Calculated properties

When rhombohedral Ca2CoIr3 in R-3m is calculated with r²SCAN, the sizes of spin moments (with spin-orbit coupling, Co) is 1.61 μB, the sizes of spin moments (with spin-orbit coupling, Ir) is 0.08 μB and the net spin moment (with spin-orbit coupling) is 1.56 μB per formula unit. When Na2LiP3O9·4H2O in P-1 is calculated with r²SCAN, the elastic constant (C45) is 1.4 GPa, the elastic constant (C46) is 0.0 GPa and the elastic constant (C56) is -2.3 GPa. We ran r²SCAN on orthorhombic HfIn2 in Cmmm and found that its reflectance (450 nm) is 58 %, its reflectance (550 nm) is 58 %, its reflectance (633 nm) is 57 % and its reflectance (650 nm) is 56 %. We ran r²SCAN on hexagonal GaNTa2 in P6_3/mmc and found that its states at the Fermi level is 0.29 per eV per atom. We ran r²SCAN+rVV10 on amorphous 57.1PbO·24.2Bi2O3·18.6WO3 (remark: a learned potential made the glass) and found that its Cahill-Pohl minimum thermal conductivity at 300 K is 0.38 W/(m K), its Cahill-Pohl minimum thermal conductivity at high temperature is 0.39 W/(m K), its longitudinal speed of sound is 2.35 km/s and its transverse speed of sound is 1.25 km/s. When trigonal Br6CaTlU in P-31c is calculated with r²SCAN+U, the energy above hull is 27 meV/atom and the density is 4.59 g/cm³. We ran r²SCAN on tetragonal Cr4Si7Zr4 in I4/mmm (spin-unpolarized) and found that its bulk modulus is 179 GPa. We ran HSE on Rb2NbSe2S in C2/m and found that its computed band gap is 1.81 eV. When P213 RuSi(100) on P42/mnm TiO2(100) is calculated with r²SCAN+rVV10 with HSE06 band edges, the valence offset (film less substrate) is 2.69 eV and the conduction offset (film less substrate) is 0.0161 eV. When LiNbO3-type ZnTiO3 in R3c (-4.5% uniaxial strain along [0001], other dimensions held) is calculated with r²SCAN, the computed smallest direct gap is 3.343 eV. Measurements on unstrained ZnTiO3 (R-3) find a band gap of 3.1 eV. We ran r²SCAN on gold at the silicon position (Au_Si) in a-Si42.86N57.14 (at.%) (site-averaged, E_F at VBM, μ from fcc Au and elemental Si) (remark: the same calculation in HSE06 failed its lab check in oxides; a learned potential made the glass) and found that its formation energy (charge 0) is 7.95 eV, its formation energy (charge -1) is 8.42 eV, its formation energy (charge -2) is 10.06 eV and its formation energy (charge -3) is 12.04 eV. When monoclinic Cs2Cu2NpTe4 in C2/m is calculated with r²SCAN+rVV10, the nearest neighbours (Cu–Te) is 2.62 Å, the nearest neighbours (Np–Te) is 3.03 Å and the nearest neighbours (Cs–Te) is 3.73 Å. We ran r²SCAN on Mg3CdO4 in Pmn21 and found that its powder d is 1.84 pm/V, its largest d with pump and harmonic polarised alike is 4.20 pm/V and its Miller ratio is 0.156 pm/V. We ran r²SCAN on monoclinic Ba6RhSn2 in P2_1/c and found that its energy above hull is 33 meV/atom, its cohesive energy is 3.24 eV/atom, its density is 4.77 g/cm³ and its formation energy with spin-orbit coupling is -0.554 eV/atom. When rhombohedral Ca4O6Rh in R-3c is calculated with r²SCAN, the field gradient Vzz (Rh) is -14.9 ×10²¹ V/m², the field gradient's asymmetry (Rh) is 0.45, the field gradient Vzz (O) is 8.76 ×10²¹ V/m², the field gradient's asymmetry (O) is 0.15, the quadrupole coupling size (O) is 5.42 MHz and the highest NQR line (O) is 1.62 MHz. We ran HSE on cubic Ba2O6TiY in Fm-3m and found that its computed gap of one spin is 5.14 eV.